Q: What does DFT (r2SCAN) give for trigonal HfPd2O6 (space group #162)?
A: The lowest optical phonon at the zone centre (negative if imaginary) is 163.2 cm⁻¹, the mean electronic relative permittivity is 8.656 and the long-wavelength refractive index (mean over directions) is 2.942.